Computed values

formula & symmetry & system & method & result \\
\hline
CdIn₄As₄Se & R3m & antisite cadmium on the indium sublattice, 3a site (0, 0, 0.6), most favorable growth conditions for the defect & r2SCAN+rVV10 with HSE06 band edges & formation energy at the VBM for charge state 0 0.43 eV; formation energy at the VBM for charge state -1 0.47 eV \\
TaRh6Pt2 & C2/m & - & r²SCAN & DOS at EF 1.02 per eV per atom \\
BaTb2O4 & Pnma & - & r2SCAN+rVV10 & volume per atom 15.6 Å^3/atom \\
CaY₂Se₄ & Imma & - & r2SCAN+rVV10 & nearest-neighbour bond length d(Y–Se) 2.82 Å; nearest-neighbour bond length d(Ca–Se) 2.90 Å \\
Ba3Sr2Sb3 & P63/mcm & - & r2SCAN+rVV10 shifted to the HSE06 gap & calculated absorption onset energy minus bandgap 0.46 eV; E_onset (direct absorption, α = 10/μm) 1.80 eV; direct absorption coefficient at 589 nm 19 per μm; ideal PCE at 0.5 μm absorber thickness (direct transitions only) 11.3 % \\
Ti₂FeGa₂ & I4₁/amd & - & r²SCAN & net spin moment 0.01 μB per atom \\
NOClF4 & I4cm & at 1 GPa & HSE06+D3 & relative volume variation -4.220 % \\
Sn₄Te₅ & P3̄m1 & - & r2SCAN+rVV10 & total DOS at the Fermi energy calculated with SOC 0.41 per eV per atom \\